When NaUIBr4 (space group C2/m) is calculated with r²SCAN+U, the distance to the convex hull is 40 meV atom⁻¹ and the mass per unit volume is 3.94 g/cm3.